DFT results

crystal, space group, method, "Drude plasma frequency from r2SCAN, SOC-corrected where applicable [eV]"
ScHf5, "P-62m, No. 189", "the bands' velocities (r2SCAN, with PBEsol's spin-orbit correction)", 3.26